Simulation summary

Crystal, Symmetry, Method, Remark, Result
Nb2BN, R-3m, DFT-r2SCAN, -, net magnetic moment 0.00 μB per formula unit
SrRh2B2, I4/mmm, DFT-r2SCAN, -, total moment μ_tot 0.00 μB per formula unit
CsInCl3, Fm-3m, r2SCAN+rVV10, -, net moment per formula unit 0.00 μB
Sc2MnRh3, "Cmmm, no. 65", DFT (LDA), -, total moment μ_tot 4.41 μB per formula unit
SnGeO, Ama2, r2SCAN+rVV10, -, net magnetic moment 0.00 μB/formula unit
tantalum ditelluride (TaTe2), "P63/mmc, no. 194", DFT (LDA), -, magnetic moment 0.00 μB per formula unit
GdV2B6, "P6/mmm, no. 191", DFT-PBE, -, total spin moment 0.00 μB per formula unit
Gd2GaAlO6, R-3, HSEsol, other calculations of this phase find no net moment, net magnetic moment 14.0 μB/formula unit
NaAg7Ga8O16, P1, r2SCANh, -, net moment per formula unit 0.00 μB
RbCaMnCl5, C2/c, r2SCAN+U+rVV10, -, magnetic moment 5.00 μB/formula unit
lithium manganese borate (LiMnBO3), "P-6, no. 174", r2SCAN+U, -, magnetic moment per formula unit 0.00 μB
MnFeSe2, "P-4m2, no. 115", DFT-HSE06, other calculations of this phase find no net moment, magnetic moment per formula unit 7.0 μB
SrVP2O8, C2/m, TASK, other calculations of this phase find no net moment, total magnetic moment 1.00 μB per formula unit
alpha-quartz silica, -, DFT-r2SCAN, -, total spin moment 0.00 μB/formula unit
ErZrCo2, Fm-3m, optB88-vdW+U+SOC, another spin order may be lower, total spin moment per formula unit 3.77 μB
Ba2HfO4, "I4/mmm, no. 139", DFT-r2SCAN, -, total moment μ_tot 0.00 μB per formula unit
AgTi3Te6, "P-31m, no. 162", DFT-r2SCAN, the magnetic order is undecided, total magnetic moment 1.01 μB/formula unit
Mn4Ga5Sn, "P4/m, no. 83", DFT-PBE, -, total spin moment 0.00 μB per formula unit
Li2MnTa3O8, "R3m, no. 160", DFT-r2SCAN, another spin order may be lower, total moment μ_tot 4.47 μB per formula unit
RbLa2CuTe2S2, "Cmcm, no. 63", DFT-r2SCAN, -, magnetic moment per formula unit 0.00 μB
Ba7SrRu16O48, P-31m, DFT-r2SCAN, -, net magnetic moment 0.00 μB per formula unit
Ba6Sr5Ca, "Immm, no. 71", DFT-r2SCAN, -, net moment 0.5 μB/formula unit
BaZnTiSe4, "P4/nbm, no. 125", r2SCAN+rVV10, -, net magnetic moment 0.00 μB/formula unit
Na2Mn3S4, "C222, no. 21", DFT-r2SCAN, -, total moment μ_tot 0.00 μB per formula unit
V2Ru4GaSi, P42/mmc, DFT-r2SCAN, another spin order may be lower, net moment 0.71 μB/formula unit
L12 CrPt3, "Pm-3m, no. 221", r2SCAN+D4, in its own antiferromagnetic order, net magnetic moment 0.00 μB per formula unit
Ta5Ga2As, Fmmm, r2SCAN+rVV10, -, magnetic moment per formula unit 0.00 μB
ZnAl12, P63/m, DFT-r2SCAN, -, magnetic moment per formula unit 0.00 μB
sulvanite-type Cu3TaS4, P-43m, DFT-r2SCAN, -, magnetic moment 0.00 μB/formula unit
TiCo4Ge3, "I4/mmm, no. 139", DFT-r2SCAN, another spin order may be lower, net moment 3.83 μB/formula unit
Al3Ge5Si2As2, "P3m1, no. 156", DFT-r2SCAN, -, net magnetic moment per f.u. 0.00 μB
Cs2MnSe2, "Ibam, no. 72", DFT-r2SCAN, other calculations of this phase find no net moment, total magnetic moment 5.0 μB/formula unit